Computed values

Within r2SCAN, from the optical spectrum, HfTa3N4 [Pm-3m] is found to have a plasma frequency ωp of the free electrons of 9.99 eV.

Within HSE06, Hg₃SSe₂ [P3m1] (ε_[0001] = +2%, uniaxial) is found to have a theoretical band gap of 0.0 eV.

Within r2SCAN+rVV10, indium tin telluride (In₂SnTe) [I4̄2d] is found to have a Te-site Vzz of 1.41 ×10²¹ V/m² and a η of the EFG at Te of 0.00.

Within vdW-DF-cx, Cd2Zn3S5 [C2] is found to have a theoretical largest spacing between adjacent energy levels near the Fermi level of 1.695 eV and a theoretical E_gap (HOMO-LUMO) of 1.695 eV.